r2SCAN meta-GGA gives Y2FeIr3P4 in P-4m2 a log moment slope with log volume of 2.07 and a hydrostatic bulk modulus of 169 GPa.

r2SCAN with HSE06 band edges predicts that an Al-on-Si antisite in Al₂Si₂O₇ in #15 has a transition level above valence band (0/-1) of 1.66 eV and a transition level below conduction band (0/-1) of 5.53 eV.

r2SCAN meta-GGA gives Hf₄Mn₇Ge₆ in #229 a magnetisation of 0.58 T and a spin polarisation at Fermi level of 4 %.

r2SCAN+rVV10 gives Cs₈Au₂S₃ in #65 an energy above hull of 81 meV/atom, a cohesive energy of 2.68 eV/atom, a density of 4.48 g/cm³ and a formation energy with spin-orbit coupling of -0.885 eV/atom.

r2SCAN+U shifted to the HSE06 gap predicts that KZnCrF₆ in #163 has a refractive index at 589 nm (across c) of 1.45 and a refractive index at 589 nm (along c) of 1.43.

GGA-PBEsol predicts that CaCdAl₈O₁₄ in #5 (-0.75% [010] uniaxial strain) has a lowest optical phonon at the zone centre (negative if imaginary) of 70.63 cm⁻¹, a mean electronic relative permittivity of 2.982 and a long-wavelength refractive index (mean over directions) of 1.727.

r2SCAN meta-GGA gives Ba₂Pt₂In in #71 a nearest neighbours (Pt–In) of 2.80 Å and a nearest neighbours (Ba–Pt) of 3.35 Å.

r2SCAN+SOC predicts that p-type conduction in Hg₃SeS₂ in #9 (remark: The undoped crystal's own electrons and holes change the coefficient by 10 μV/K or more up to 10¹⁹ per cm³ at 300 K, up to 10²⁰ at 600 K and up to 10²⁰ at 900 K, and the second set's often at heavier doping and lower temperature too. Those values, of which some even have their sign reversed, hang on the overlap, and on giving electrons and holes the same relaxation time. r2SCAN can close a real gap) has a Seebeck coefficient at 600 K (doping 1e+18 per cm³) of -33 μV/K, a Seebeck coefficient at 600 K (doping 1e+19 per cm³) of 20 μV/K, a Seebeck coefficient at 600 K (doping 1e+20 per cm³) of 208 μV/K and a Seebeck coefficient at 600 K (doping 1e+21 per cm³) of 95 μV/K.

r2SCAN meta-GGA predicts that Sc₆Ag₅In in #65 has a unscreened plasma energy of free electrons of 3.71 eV, a least unscreened plasma energy over polarisations of 3.58 eV, a lowest plasmon of 11.30 eV, a plasmonic quality −ε1/ε2 at 633 nm of 0.08, a sunlight absorbed by an opaque piece of 45 % and a daylight through a 10 nm film of 43 %.

r2SCAN meta-GGA gives Ca₂Pd₃ in #127 (remark: doubtful) a density of states within about 0.2 eV of the Fermi level of 0.321 states/eV per atom.

r2SCAN+rVV10 predicts that Cs₂BaTlSb₂ in #26 has a states at the Fermi level of 0.21 per eV per atom.

r2SCAN meta-GGA predicts that Ag₄InGa₃ in #44 has a field gradient Vzz (In) of -5.31 ×10²¹ V/m², a field gradient's asymmetry (In) of 0.48, a quadrupole coupling size (In) of 99.1 MHz and a highest NQR line (In) of 16.2 MHz.

r2SCAN+U predicts that Rb₄NaPu₃O₁₂ in #12 has a magnetisation of 0.11 T.

r2SCAN meta-GGA gives FeIr₂Zn in #123 a states at Fermi level with spin-orbit coupling of 0.28 per eV per atom and a cohesive energy with spin-orbit coupling of 4.93 eV/atom.

r2SCAN with HSE06 band edges gives a Ni-for-Cu substitution in Cu₂AlBS₄ in #82 (Wyckoff position 2c at (0, 0.5, 0.25)) an emission width at 300 K (hole capture at charge -1) of 0.24 eV.

r2SCAN meta-GGA predicts that CuPtPSe₂(100) in #36 (outermost layer CuPtPSe₂, subsurface CuPtPSe₂) has a surface energy of 0.88 J/m2.

r2SCAN+rVV10, with independent particles predicts that bcc Fe in #229 has a film's extinction coefficient k at 365 nm of 2.78 and a film's refractive index n at 365 nm of 3.15.

r2SCAN+rVV10 gives CuC₆N₂H₄SCl in #46 a volume of 11.6 Å³/atom.

r2SCAN meta-GGA predicts that Ni₂AgCuIn₈ in #89 has a volume of 19.6 Å³/atom.

r2SCAN meta-GGA predicts that La₅Au₂Sb in #140 has a resistivity times mean free path along worst axis of 38.2 ×10⁻¹⁶ Ω m² and a spin polarisation of current of -6 %.

r2SCAN+SOC gives Te₂S₃Cl in #2 a valence spin splitting of 0.00 meV, a valence spin splitting coefficient α of 0.00 eV Å, a conduction spin splitting of 0.00 meV and a conduction spin splitting coefficient α of 0.00 eV Å.

the bands' velocities (r2SCAN, with PBEsol's spin-orbit correction) predicts that InZr₄Te₈ in #166 has a plasma energy in r2SCAN of 1.87 eV.

r2SCAN+rVV10 gives Rb2VBrCl6 in C2 a nearest neighbours (V–Cl) of 2.31 Å, a nearest neighbours (Br–Cl) of 2.42 Å and a nearest neighbours (Rb–Cl) of 3.29 Å.

r2SCAN meta-GGA gives YCr₂Fe₁₀ in #71 a density of 7.21 g/cm³.